First-principles data

We ran VASP (PBEsol, Makov-Payne) on three-coordinated O vacancy next to Sn and Zr dopants in the polar phase of HfO2 (Δμ(O) = −3 eV) and found that its adiabatic detrapping energy of the first captured electron is 2.71 eV, its first-electron optical trap depth is 3.87 eV and its binding energy Eb is 0.155 eV.